Calculated properties

According to DFT (r2SCAN), SrPd2Sb2 [P21/m, #11] has an energy above the convex hull of 0.0 meV per atom, an E_coh of 3.85 eV/atom, a DOS at E_F of 0.41 per eV per atom, a bare electronic specific heat coefficient γ of 4.80 mJ/(mol K²), a ρ_calc of 7.69 g/cc and a heat of formation with spin-orbit effects included of -0.823 eV/atom. As measured, SrPd2Sb2 (CaBe2Ge2 type, low-temperature superconducting phase (LSP), P4/nmm) has a Sommerfeld coefficient of 13.1 mJ/(mol K²) (polycrystal, specific heat).
According to DFT (r2SCAN), Fe6ZnGe6 [P6/mmm, #191] has an energy above the convex hull of 96 meV per atom, an E_coh of 4.01 eV/atom, a DOS at E_F of 0.35 per eV per atom, a bare electronic specific heat coefficient γ of 10.7 mJ/(mol K²) and a ρ_calc of 7.69 g/cc.
According to DFT (r2SCAN), Ag3Zn2Ga3 [P-1, #2] has an energy above the convex hull of 85 meV per atom, an E_coh of 2.45 eV/atom, a DOS at E_F of 0.28 per eV per atom, a bare electronic specific heat coefficient γ of 5.28 mJ/(mol K²) and a ρ_calc of 8.26 g/cc.
According to DFT (r2SCAN), EuNi2Cu3 [P6/mmm, #191] has an energy above the convex hull of 26 meV per atom, an E_coh of 3.97 eV/atom, a DOS at E_F of 0.94 per eV per atom, a bare electronic specific heat coefficient γ of 13.26 mJ/(mol K²) and a ρ_calc of 8.87 g/cc.
According to DFT (r2SCAN), Ba3Ga8Sn3 [C2/m, #12] has an energy above the convex hull of 121 meV per atom, an E_coh of 3.15 eV/atom, a DOS at E_F of 0.33 per eV per atom, a bare electronic specific heat coefficient γ of 11.1 mJ/(mol K²), a ρ_calc of 6.19 g/cc and a heat of formation with spin-orbit effects included of -0.391 eV/atom.
According to DFT (r2SCAN), Sr8PtAgAu2 [P2/m, #10] has an energy above the convex hull of 21 meV per atom, an E_coh of 2.99 eV/atom, a DOS at E_F of 0.51 per eV per atom, a bare electronic specific heat coefficient γ of 14.4 mJ/(mol K²), a ρ_calc of 4.69 g/cc and a heat of formation with spin-orbit effects included of -0.500 eV/atom.
According to DFT (r2SCAN), Ti3Pd4 [I4/mmm, #139] has an energy above the convex hull of 22 meV per atom, an E_coh of 4.93 eV/atom, a DOS at E_F of 0.86 per eV per atom, a bare electronic specific heat coefficient γ of 14.14 mJ/(mol K²) and a ρ_calc of 8.70 g/cc.
According to DFT (r2SCAN), Ni8ZnGe2 [Immm] has an energy above the convex hull of 65 meV per atom, an E_coh of 4.38 eV/atom, a DOS at E_F of 0.62 per eV per atom, a bare electronic specific heat coefficient γ of 15.9 mJ/(mol K²) and a ρ_calc of 8.92 g/cc.
According to DFT (r2SCAN), Ni2Pd4P3 [Amm2, #38] has an energy above the convex hull of 55 meV per atom, an E_coh of 4.44 eV/atom, a DOS at E_F of 0.54 per eV per atom, a bare electronic specific heat coefficient γ of 11.43 mJ/(mol K²) and a ρ_calc of 8.87 g/cc.
According to DFT (r2SCAN), La3NiPt [P21/m, #11] has an energy above the convex hull of 35 meV per atom, an E_coh of 5.05 eV/atom, a DOS at E_F of 0.76 per eV per atom, a bare electronic specific heat coefficient γ of 8.90 mJ/(mol K²), a ρ_calc of 8.22 g/cc and a heat of formation with spin-orbit effects included of -0.610 eV/atom.
At the DFT (r2SCAN) level, HfZr2Ni2Pd2Sb4 [Pm] shows an energy above the convex hull of 121 meV per atom, an E_coh of 4.77 eV/atom, a DOS at E_F of 0.27 per eV per atom, a bare electronic specific heat coefficient γ of 7.0 mJ/(mol K²), a ρ_calc of 8.92 g/cc and a heat of formation with spin-orbit effects included of -0.637 eV/atom.
At the DFT (r2SCAN) level, Hf4IrCu3 [Pmmm, #47] shows an energy above the convex hull of 69 meV per atom, an E_coh of 5.89 eV/atom, a DOS at E_F of 0.88 per eV per atom, a bare electronic specific heat coefficient γ of 16.64 mJ/(mol K²), a ρ_calc of 13.48 g/cc and a heat of formation with spin-orbit effects included of -0.360 eV/atom.
According to DFT (r2SCAN), La4NbN5 [I4] has an energy above the convex hull of 38 meV per atom, an E_coh of 6.08 eV/atom, a DOS at E_F of 0.33 per eV per atom, a bare electronic specific heat coefficient γ of 7.8 mJ/(mol K²) and a ρ_calc of 7.07 g/cc.
According to DFT (r2SCAN), SrCu [Pnma, #62] has an energy above the convex hull of 40 meV per atom, an E_coh of 2.88 eV/atom, a DOS at E_F of 0.54 per eV per atom, a bare electronic specific heat coefficient γ of 2.52 mJ/(mol K²) and a ρ_calc of 4.44 g/cc.
According to DFT (r2SCAN), Co2ZrIn [Fm-3m, #225] has an energy above the convex hull of 0.0 meV per atom, an E_coh of 4.69 eV/atom, a DOS at E_F of 0.28 per eV per atom, a bare electronic specific heat coefficient γ of 2.60 mJ/(mol K²) and a ρ_calc of 8.61 g/cc.
At the DFT (r2SCAN) level, Fe3Pd [P4/mmm] shows an energy above the convex hull of 22 meV per atom, an E_coh of 4.57 eV/atom, a DOS at E_F of 0.76 per eV per atom, a bare electronic specific heat coefficient γ of 7.16 mJ/(mol K²) and a ρ_calc of 8.88 g/cc.